Simulation summary

WZn2O4 (No. 15), W antisite on the Zn site
functional: r2SCAN with HSE06 band edges
zero phonon line (electron capture at charge +1): 1.31 eV
relaxation energy (electron capture at charge +1): 0.45 eV
mean phonon energy (electron capture at charge +1): 55 meV
lower bound on the Huang Rhys factor (electron capture at charge +1): 8.2

theta-Al2O3, substitutional Mg impurity at the Al site, Wyckoff 4i, at 0.34 0 0.18 in direct coordinates
functional: r2SCAN with HSE06 band edges
remark: further charges may be stable
zero phonon line (electron capture at charge 0): 5.11 eV
relaxation energy (electron capture at charge 0): 1.31 eV
mean phonon energy (electron capture at charge 0): 77 meV
lower bound on the Huang Rhys factor (electron capture at charge 0): 17.1
classical barrier to nonradiative capture (electron capture at charge 0): 2.76 eV
emission peak if radiative (electron capture at charge 0): 3.80 eV

post-perovskite MgGeO3 (Cmcm), Mg on Ge's site
functional: r2SCAN with HSE06 band edges
remark: further charges may be stable
zero phonon line (electron capture at charge -1): 2.89 eV
relaxation energy (electron capture at charge -1): 1.44 eV
mean phonon energy (electron capture at charge -1): 66 meV
lower bound on the Huang Rhys factor (electron capture at charge -1): 21.9
classical barrier to nonradiative capture (electron capture at charge -1): 0.36 eV
emission peak if radiative (electron capture at charge -1): 1.44 eV

BiCsF6 (No. 148), substitutional Zr impurity at the Bi site
functional: r2SCAN with HSE06 band edges
zero phonon line (hole capture at charge -1): 2.78 eV

w-AlN, W interstitial defect
functional: DD-RSH-CAM
remark: further charges may be stable
zero phonon line (hole capture at charge +1): 3.59 eV
relaxation energy (hole capture at charge +1): 0.65 eV
mean phonon energy (hole capture at charge +1): 89 meV
classical barrier to nonradiative capture (hole capture at charge +1): 3.32 eV
emission peak if radiative (hole capture at charge +1): 2.94 eV
emission width at 300 K (hole capture at charge +1): 0.58 eV

BaP4Te2 (Pnma), Ge on P's site, site 4c at 0.38 0.25 0.12
functional: r2SCAN+rVV10 with HSE06 band edges
zero phonon line (electron capture at charge 0): 1.37 eV
relaxation energy (electron capture at charge 0): 0.25 eV
mean phonon energy (electron capture at charge 0): 16 meV
lower bound on the Huang Rhys factor (electron capture at charge 0): 16.0
classical barrier to nonradiative capture (electron capture at charge 0): 1.27 eV
emission peak if radiative (electron capture at charge 0): 1.12 eV

BaZr(BO3)2 (R-3), F on O's site
functional: r2SCAN with HSE06 band edges
zero phonon line (hole capture at charge -1): 4.29 eV
relaxation energy (hole capture at charge -1): 1.76 eV
mean phonon energy (hole capture at charge -1): 83 meV
classical barrier to nonradiative capture (hole capture at charge -1): 0.91 eV
emission peak if radiative (hole capture at charge -1): 2.53 eV
emission width at 300 K (hole capture at charge -1): 0.94 eV

KC3O4N3 (C2/m), interstitial H
functional: r2SCAN with HSE06 band edges
zero phonon line (electron capture at charge +1): 1.04 eV
relaxation energy (electron capture at charge +1): 0.53 eV
emission peak if radiative (electron capture at charge +1): 0.51 eV
emission width at 300 K (electron capture at charge +1): 0.50 eV

rutile ZnF2, Cu interstitial defect
functional: r2SCAN with HSE06 band edges
zero phonon line (electron capture at charge +2): 3.18 eV
relaxation energy (electron capture at charge +2): 1.89 eV
mean phonon energy (electron capture at charge +2): 43 meV
lower bound on the Huang Rhys factor (electron capture at charge +2): 44.2
classical barrier to nonradiative capture (electron capture at charge +2): 0.22 eV
emission peak if radiative (electron capture at charge +2): 1.29 eV

In4Bi2S9 (No. 165), missing S atom, 12g (0.03, 0.38, 0.92)
functional: r2SCAN with HSE06 band edges
zero phonon line (hole capture at charge -2): 1.19 eV
relaxation energy (hole capture at charge -2): 0.53 eV
mean phonon energy (hole capture at charge -2): 22 meV
classical barrier to nonradiative capture (hole capture at charge -2): 0.20 eV
emission peak if radiative (hole capture at charge -2): 0.66 eV
emission width at 300 K (hole capture at charge -2): 0.40 eV

double perovskite YBa2SbO6, substitutional Mn impurity at the Sb site
functional: r2SCAN with HSE06 band edges
zero phonon line (hole capture at charge -2): 3.97 eV
relaxation energy (hole capture at charge -2): 1.12 eV
mean phonon energy (hole capture at charge -2): 67 meV
lower bound on the Huang Rhys factor (hole capture at charge -2): 16.7
classical barrier to nonradiative capture (hole capture at charge -2): 1.81 eV
emission peak if radiative (hole capture at charge -2): 2.85 eV

PdGeSeS2 (No. 12), substitutional Sb impurity at the Ge site
functional: r2SCAN+rVV10 with HSE06 band edges
zero phonon line (hole capture at charge 0): 1.13 eV
relaxation energy (hole capture at charge 0): 0.36 eV
mean phonon energy (hole capture at charge 0): 21 meV
lower bound on the Huang Rhys factor (hole capture at charge 0): 16.9
classical barrier to nonradiative capture (hole capture at charge 0): 0.41 eV
emission peak if radiative (hole capture at charge 0): 0.77 eV

4H-SiC, substitutional Ta impurity at the Si site, position 2a, x/a = 0, y/b = 0, z/c = 0
functional: DFT-HSE06
remark: further charges may be stable
zero phonon line (hole capture at charge 0): 2.51 eV
relaxation energy (hole capture at charge 0): 0.39 eV
mean phonon energy (hole capture at charge 0): 83 meV
lower bound on the Huang Rhys factor (hole capture at charge 0): 4.7
classical barrier to nonradiative capture (hole capture at charge 0): 2.83 eV
emission peak if radiative (hole capture at charge 0): 2.11 eV

kyanite (Al2SiO5) (P-1), B on Si's site, site 2i at 0.21 0.7 0.07
functional: DFT-HSE06
remark: further charges may be stable
zero phonon line (electron capture at charge 0): 6.23 eV
relaxation energy (electron capture at charge 0): 1.77 eV
mean phonon energy (electron capture at charge 0): 87 meV
lower bound on the Huang Rhys factor (electron capture at charge 0): 20.3
classical barrier to nonradiative capture (electron capture at charge 0): 2.80 eV
emission peak if radiative (electron capture at charge 0): 4.46 eV

WO3 (P21/c), Sb on W's site
functional: r2SCAN with HSE06 band edges
zero phonon line (electron capture at charge 0): 2.12 eV

C6H3Cl2OTl (P21/c), F on O's site
functional: r2SCAN+rVV10 with HSE06 band edges
zero phonon line (hole capture at charge 0): 2.06 eV

NbLiCl6 (No. 148), substitutional Dy impurity at the Li site
functional: r2SCAN+rVV10 with HSE06 band edges
remark: further charges may be stable; The perfect crystal gains by a distortion that a defect or a carrier set off in another calculation, so it is probably unstable at 0 K, and these numbers are for the undistorted form
zero phonon line (hole capture at charge +1): 2.46 eV
relaxation energy (hole capture at charge +1): 0.49 eV
mean phonon energy (hole capture at charge +1): 42 meV
lower bound on the Huang Rhys factor (hole capture at charge +1): 11.7
classical barrier to nonradiative capture (hole capture at charge +1): 1.99 eV
emission peak if radiative (hole capture at charge +1): 1.97 eV

MgGeN2 (I-42d), N vacancy
functional: r2SCAN with HSE06 band edges
zero phonon line (hole capture at charge 0): 2.71 eV
relaxation energy (hole capture at charge 0): 0.65 eV
mean phonon energy (hole capture at charge 0): 60 meV
lower bound on the Huang Rhys factor (hole capture at charge 0): 10.8
classical barrier to nonradiative capture (hole capture at charge 0): 1.64 eV
emission peak if radiative (hole capture at charge 0): 2.06 eV

β-Si3N4, substitutional Mg impurity at the Si site
functional: DD-RSH-CAM
remark: further charges may be stable
zero phonon line (electron capture at charge -1): 4.65 eV
relaxation energy (electron capture at charge -1): 1.03 eV
mean phonon energy (electron capture at charge -1): 92 meV
lower bound on the Huang Rhys factor (electron capture at charge -1): 11.2
classical barrier to nonradiative capture (electron capture at charge -1): 3.18 eV
emission peak if radiative (electron capture at charge -1): 3.62 eV

Ca6Sb2AsP (No. 14), missing As atom
functional: r2SCAN+rVV10 with HSE06 band edges
zero phonon line (electron capture at charge +2): 0.93 eV
relaxation energy (electron capture at charge +2): 0.35 eV
mean phonon energy (electron capture at charge +2): 22 meV
lower bound on the Huang Rhys factor (electron capture at charge +2): 15.7
classical barrier to nonradiative capture (electron capture at charge +2): 0.24 eV
emission peak if radiative (electron capture at charge +2): 0.58 eV

HfO2 (No. 29), P interstitial defect
functional: r2SCAN with HSE06 band edges
zero phonon line (hole capture at charge -1): 3.30 eV
relaxation energy (hole capture at charge -1): 1.37 eV
emission peak if radiative (hole capture at charge -1): 1.93 eV
emission width at 300 K (hole capture at charge -1): 0.69 eV

ZrPO4F (No. 15), missing F atom
functional: r2SCAN with HSE06 band edges
remark: further charges may be stable
zero phonon line (hole capture at charge 0): 4.39 eV
relaxation energy (hole capture at charge 0): 2.00 eV
mean phonon energy (hole capture at charge 0): 51 meV
lower bound on the Huang Rhys factor (hole capture at charge 0): 39.1
classical barrier to nonradiative capture (hole capture at charge 0): 0.71 eV
emission peak if radiative (hole capture at charge 0): 2.38 eV

C2H4K2N2O5 (No. 14), missing N atom, site multiplicity 4, Wyckoff letter e, coordinates 0.26 0.51 0.52
functional: r2SCAN+rVV10 with HSE06 band edges
zero phonon line (electron capture at charge +1): 2.89 eV
relaxation energy (electron capture at charge +1): 1.24 eV
mean phonon energy (electron capture at charge +1): 112 meV
classical barrier to nonradiative capture (electron capture at charge +1): 0.55 eV
emission peak if radiative (electron capture at charge +1): 1.65 eV
emission width at 300 K (electron capture at charge +1): 0.89 eV

WSc2O6 (No. 136), missing O atom, Wyck. 4f, x/a = 0.29, y/b = 0.29, z/c = 0
functional: r2SCAN with HSE06 band edges
remark: further charges may be stable
zero phonon line (hole capture at charge +1): 3.03 eV
relaxation energy (hole capture at charge +1): 0.84 eV
mean phonon energy (hole capture at charge +1): 90 meV
lower bound on the Huang Rhys factor (hole capture at charge +1): 9.3
classical barrier to nonradiative capture (hole capture at charge +1): 1.44 eV
emission peak if radiative (hole capture at charge +1): 2.19 eV